Compound, Space group, Case, experimental value, Theory, Remark, Result
TaNb₂B₄(011) surface, Immm, "Nb-terminated, with B beneath", -, r2SCAN, -, work function 3.54 eV
Y₅Ru₂Au, Fmmm, "neutral interstitial Ar, 32-atom supercell, elemental reference states", -, HSE06, doubtful: it includes the strain energy of another functional's geometry, defect formation energy 3.89 eV
CaRhPtAl₅, Imm2, -, -, r2SCAN, -, states at Fermi level with spin-orbit coupling 0.41 per eV per atom; cohesive energy with spin-orbit coupling 4.59 eV/atom
Ba₂BiAlS₅, Pnma, -, -, r2SCAN+rVV10, -, field gradient Vzz (Ba) 2.64 ×10²¹ V/m²; field gradient's asymmetry (Ba) 0.95; quadrupole coupling size (Ba) 15.1 MHz; highest NQR line (Ba) 8.59 MHz; field gradient Vzz (Bi) -46.1 ×10²¹ V/m²; field gradient's asymmetry (Bi) 0.43
Y₅Pt₂O₁₂, C2/m, -, -, r2SCAN, -, mean Bader charge (Y) 2.25 e; mean Bader charge (Pt) 1.72 e; mean Bader charge (O) -1.22 e
Lu₃Mg₂CrS₈, R3̄m, -, -, r2SCAN, -, quadrupole coupling size (Mg) 0.442 MHz; highest NQR line (Mg) 0.133 MHz; field gradient Vzz (Cr) 0.69 ×10²¹ V/m²; field gradient's asymmetry (Cr) 0.00; quadrupole coupling size (Cr) 2.49 MHz; highest NQR line (Cr) 1.24 MHz
HgSb2Se2Cl2, C2/m, -, -, r2SCAN+rVV10, -, hole density of states mass 0.74 m_e; effective density of valence states at 300 K 1.6e+19 per cm³; distance to the next valence band 0.30 eV
LaCuSb, P6̄m2, -, -, r2SCAN, -, unscreened plasma energy of free electrons 3.16 eV; least unscreened plasma energy over polarisations 2.83 eV; lowest plasmon 0.75 eV; interband onset 1.04 eV; width of clear window above plasmon 0.30 eV; sunlight absorbed by an opaque piece 57 %
C₁₂H₁₂CdCl₂N₂O₂, P1̄, "missing Cl atom, at the chemical potentials of the host's decomposition phases", -, r2SCAN+rVV10 with HSE06 band edges, further charges may be stable, formation energy with Fermi level at valence band top (charge +1) -1.51 eV
Cu3PdBr8, C2/m, -, -, r2SCAN+rVV10, -, electron mass (along b) 2.8 m_e; electron mass (along c) 6.4 m_e
BeCoSbS2, Pca21, -, -, HSE06, -, theoretical least direct gap 1.67 eV
aluminum orthovanadate, F4̄3m, under biaxial strain of +1% in the (001) plane, -, CHGNet 0.3.0 (machine-learned potential), -, lowest optical phonon at the zone centre (negative if imaginary) -96.29 cm⁻¹
Sr₅NbN₅, Pbcm, -, -, r2SCAN, -, "rms displacement at 298 K (Sr, a) 0.087 Å; rms displacement at 298 K (Sr, b) 0.091 Å; rms displacement at 298 K (Sr, c) 0.089 Å; rms displacement at 298 K (Nb, a) 0.070 Å; rms displacement at 298 K (Nb, b) 0.066 Å; rms displacement at 298 K (Nb, c) 0.067 Å"
FeAsO, P2₁/c, -, -, r2SCAN, has imaginary modes; without LO-TO splitting, top optical phonon 464 cm⁻¹
Eu₂BrClF₂, P4mm, temp. 600 K, -, r2SCAN, -, cubic forces at classical thermal displacements percent of harmonic 28; four phonon percent of heat carrying phonons scattering 17; tunnelling percent of conductivity 15
rock salt tantalum monoxide, -, -, -, MACE-MPA-0 (machine-learned potential), without LO-TO splitting, top optical phonon 313 cm⁻¹
Li8CeO6, R-3, electrons, -, HSE06 + SOC, "The electrons are so heavy that they may hop rather than move in bands, which the calculation assumes", Seebeck coefficient at 600 K (doping 1e+18 per cm³) -873 μV/K; Seebeck coefficient at 600 K (doping 1e+19 per cm³) -675 μV/K; Seebeck coefficient at 600 K (doping 1e+20 per cm³) -476 μV/K; Seebeck coefficient at 600 K (doping 1e+21 per cm³) -278 μV/K
Ag₂MgGeTe₄, I4̄2m, -, -, r2SCAN+rVV10 and r2SCAN, -, electron Frohlich coupling 0.112; electron polaron binding 2.6 meV; electron polaron mass 0.084 m_e; hole Frohlich coupling 0.251; hole polaron binding 5.9 meV; hole polaron mass 0.47 m_e
P4/nmm SrHBr(001) on Fm-3m SrS(100), -, -, -, r2SCAN+rVV10 with HSE06 band edges, -, valence offset (film less substrate) -1.11 eV; conduction offset (film less substrate) 0.251 eV
KCeSe₄, P4/nbm, -, band gap = 1.59 eV, HSE06, -, theoretical band gap 1.56 eV
Ba12Zn11PdZr2S28, Fmm2, -, -, HSEsol, -, theoretical band gap with spin-orbit coupling 1.59 eV; energy above competing phases 25 meV/atom
RbBiS₂, R3̄m, -, -, HSE06 + SOC, -, "undoped Seebeck coefficient (a, 900 K) -506 μV/K; undoped Seebeck coefficient (c, 900 K) -287 μV/K"
Ca₂FeN₂, C2/m, -, -, r2SCAN and HSE06, -, highest polar longitudinal frequency 713 cm-1
Pd₉Sn₂Pb, P3̄m1, -, -, PBEsol, -, volume 16.0 Å³ per atom
Er₂MnC₄, P1̄, -, -, r2SCAN, -, mean Bader basin volume (Er) 14.0 Å³; mean Bader basin volume (Mn) 11.4 Å³; mean Bader basin volume (C) 12.6 Å³
Rh₃Ga, I4/mmm, -, -, r2SCAN, -, bulk modulus 241 GPa
CoNi4Rh2Ir, P2/m, -, -, r2SCAN, -, energy of formation 0.04 eV per atom
GeSeS, P2₁/c, -, -, r2SCAN+rVV10, -, "rms displacement at 298 K (S, a) 0.167 Å; rms displacement at 298 K (S, b) 0.136 Å; rms displacement at 298 K (S, c) 0.120 Å"
amorphous Ge14As10Se76, -, -, -, r2SCAN+D3, a learned potential made the glass, formation energy -0.069 eV/atom
HoNiZnSi₂, I4̄m2, -, -, r2SCAN, -, density 7.41 g/cm³; energy above competing phases 27 meV/atom; states at Fermi level 0.21 per eV per atom
Mg₃HgTe₄, P4̄3m, -, -, an optimally tuned hybrid (PBE-based), -, tuned share of exact exchange at short range 34.0 %; spread of the Wannier function that it's tuned on 7.93 Å²
Dy₂ReB₆, Pbam, -, -, r2SCAN, -, energy of formation -0.70 eV per atom